r2SCAN run on FeB in No. 62, no spin (remark: doubtful: it includes the strain energy of another functional's geometry) finished: total energy with respect to the ferromagnetically initialised solution = 287.5 meV per Fe atom